Calculated properties

Ca₂PbZrO₆ (calcium lead zirconium oxide) (space group R3) | r²SCAN shifted to the HSE06 gap | direct-transition absorption onset at α = 1 × 10⁴ cm⁻¹ 4.21 eV | calculated excess of the optical onset over the energy gap 0.21 eV | direct-transition absorption onset at α = 10 × 10⁴ cm⁻¹ 4.43 eV | absorption coefficient at 589 nm from direct transitions 0.00 per μm | theoretical maximum power conversion efficiency of a 0.5 μm thick solar cell from direct absorption 0.0 %
Sc3GaO6 (space group Cmc21) | DD-r²SCANH with spin-orbit coupling | calculated E_gap 6.75 eV
LiNb₃O₈ (lithium niobium oxide) (space group P2₁/c) | r2SCAN | percentage of the positive CTE contribution offset by negative-Grüneisen modes at room temperature (r2SCAN) 0.00 % | r2SCAN full-QHA average linear CTE at room temperature 10.6 ppm/°C | relaxation strength for thermoelastic damping (TED) at room temperature from r2SCAN 10.29 parts per thousand
RuAl₂B₂ (ruthenium aluminum boride) (space group P4/mbm) | PBEsol | incompressibility 219 GPa
RbNa₃Ga₄Se₆ (rubidium sodium gallium selenide) (space group C2/m) | r²SCAN+rVV10 shifted to the HSE06 gap | calculated excess of the optical onset over the energy gap 0.15 eV | direct-transition absorption onset at α = 10 × 10⁴ cm⁻¹ 3.12 eV | absorption coefficient at 589 nm from direct transitions 0.00 per μm | theoretical maximum power conversion efficiency of a 0.5 μm thick solar cell from direct absorption 15.8 %
LiYS2 (space group R-3m) | r2SCAN | ε∞ 5.30 | ionic dielectric constant ε_ion 13.1 | RI 2.30 | refractive index anisotropy (Δn) 0.195 | normal-incidence reflectance below the band gap 0.155 | αel 11.5 Å³ per formula unit
CaB₂SiS₆ (space group P1) | vdW-DF3-opt1 | cell volume per atom 17.7 Å^3/atom
NiSi(001) film on Si(001) substrate, La on the Ni site at the interface, impurity sheet density 1.12×10¹⁴ cm⁻² | r2SCAN (remark: another sort of site lies lower; the contact is strongly strained; an idealized interface; this method failed its lab check) | dopant energy at the interface relative to that in bulk NiSi -3.94 eV